| Crystal | Space group | Method | Result |
|---|---|---|---|
| Pt5S5O3 | Cm | optB86b-vdW | D(E) averaged from about 0.4 eV below to about 0.4 eV above EF 0.344 states/eV per atom |
| Fe6ZnSi | P-6m2 | PBEsol | crystal density 8.003 g cm⁻³; avg. NN distance rNN 2.460 Å; unit-cell parameter a 5.023 Å; cell length c 4.069 Å; average of the 12 shortest interatomic distances from the Zn site 2.519 Å |
| La8Ag2Al | C2/m | r2SCAN | elastic constant C44 22.5 GPa; elastic constant C55 9.5 GPa; elastic constant C66 19.1 GPa; elastic constant C15 -2.0 GPa; elastic constant C25 -5.2 GPa; elastic constant C35 1.4 GPa |
| BiCmV2O8 | I-4m2, no. 119 | r2SCAN | absolute difference between majority- and minority-spin VBM energies 0.49 eV; spin splitting between the conduction band edges 0.12 eV |
| BaGa2Ge2O8 | P21/c | r2SCAN | Ba 5p orbital occupancy per atom 5.9; centre of gravity of the occupied Ba 5p states with respect to the top of the valence band -9.77 eV; Ga 4s orbital occupancy per atom 0.5; centre of gravity of the occupied Ga 4s states with respect to the top of the valence band -5.37 eV; Ga 4p orbital occupancy per atom 0.8; centre of gravity of the occupied Ga 4p states with respect to the top of the valence band -2.90 eV |
| SnLa3N | Pm-3m, no. 221 | r2SCAN+rVV10 | CIELAB lightness 72; CIELAB red-green coordinate a* -3; CIELAB b* (+ yellow, − blue) 1; chroma (C*ab) 3 |
| In3ZnCo4 | P4/mmm, no. 123 | HSE06 | calculated bandgap energy 0.00 eV |
| MnZn3S4 | P3m1, no. 156 | r2SCAN | formation energy per atom -1.01 eV per atom |